Q: What does LDA give for InGeS in R-3m?
A: The conventional cell volume (hexagonal axes) is 440.5 Å³ and the number of formula units Z is 6.

Task: estimate the r2SCAN+rVV10 result for RhNi3Si2 in Pmc21, #26.
Answer: unit cell volume 136.6 Å³ and number of atoms in the cell 12

Q: What does r2SCAN give for FeCoAs in P-62m, #189?
A: The cell volume V (Z = 3) is 112.1 Å³.

Task: estimate the HSE06 result for Fe5Ru4Si3 in Imm2.
Answer: volume of the unit cell 298.5 Å³ and number of formula units Z 2

Task: estimate the PBEsol result for Lu3Cu2AgO6 in C2/m, #12.
Answer: unit cell volume (24 atoms) 351.9 Å³

Task: estimate the r2SCAN result for ilmenite-type CdGeO3.
Answer: unit-cell volume (hexagonal axes) 339.9 Å³ and number of atoms in the cell 30

Q: What does r2SCAN+rVV10 give for NaZnIn2S4 in R-3m, #166?
A: The volume of the conventional unit cell (hexagonal axes) is 470.4 Å³ and the number of atoms in the cell is 24.

Task: estimate the PBEsol result for In2GaAlAs4 in P-42m, #111.
Answer: unit cell volume 202.9 Å³, number of atoms in the cell 8 and volume per atom 25.37 Å³

Q: What does HISS give for Sn3STe2 in Cm, #8?
A: The cell volume (12 atoms) is 365.8 Å³ and the volume per atom is 30.48 Å³.

Q: What does LDA give for Pt5Tl in Cmmm, #65?
A: The unit cell volume (Z = 2) is 188.8 Å³.

Task: estimate the r2SCAN result for NbRu4Al3 in Cmmm.
Answer: volume of the conventional unit cell (16 atoms) 222.5 Å³

Q: What does r2SCAN give for Ti2ON2 in Iba2, #45?
A: The cell volume V (Z = 16) is 838.4 Å³.

Q: What does MACE-MPA-0 (machine-learned potential) give for SrCaF4 in Cmcm, #63?
A: The unit cell volume is 446.7 Å³ and the number of formula units Z is 4.

Task: estimate the LDA result for half-Heusler HfIrSb.
Answer: cell volume (12 atoms) 240.1 Å³

Task: estimate the r2SCAN result for BaLaMg6 in Amm2, #38.
Answer: unit cell volume (16 atoms) 481.1 Å³ and volume per atom 30.07 Å³

Task: estimate the HSE06+D3 result for CaMgZnBi2 in P3m1.
Answer: unit cell volume 134.3 Å³ and number of atoms in the cell 5

Q: What does EAM (force field) give for FePd2Pt2 in Cm, #8?
A: The conventional cell volume (Z = 2) is 139.8 Å³.

Q: What does PBE give for NiAs-type VP?
A: The conventional cell volume (Z = 2) is 53.43 Å³.

Task: estimate the r2SCAN result for NaMg5CdInO8 in Pm.
Answer: conventional cell volume (16 atoms) 210.4 Å³ and volume per atom 13.15 Å³

Task: estimate the SevenNet-0 (machine-learned potential) result for diamond-cubic Ge in Fd-3m.
Answer: unit cell volume 190.2 Å³, number of atoms in the cell 8 and volume per atom 23.77 Å³

Q: What does SevenNet-l3i5 (machine-learned potential) give for Pb2HfTiO6 in P4mm, #99?
A: The unit cell volume (10 atoms) is 139.1 Å³.

Task: estimate the PBEsol result for beta-MoSi2 in P6222.
Answer: volume of the conventional unit cell (9 atoms) 119.4 Å³

Task: estimate the r2SCAN+rVV10 result for NiSeBr in C2/m, #12.
Answer: volume of the unit cell 286.1 Å³, number of formula units Z 4 and volume per atom 23.84 Å³

Task: estimate the r2SCAN+rVV10 result for RbNaIn2I6 in R3.
Answer: unit-cell volume (hexagonal axes) 1261 Å³ and number of formula units Z 3